Computed values

Formula, Symmetry, Theory, Electron density of states mass [m_e], Effective density of conduction states at 300 K [per cm³], Distance to the next conduction band of its spin [eV], Hole mass [m_e], Hole density of states mass [m_e], Effective density of valence states at 300 K [per cm³]
AgHfGe2O7, C2, DFT (r2SCAN), 7.0, 4.7e+20, 3.51, 4.8, 4.8, 2.6e+20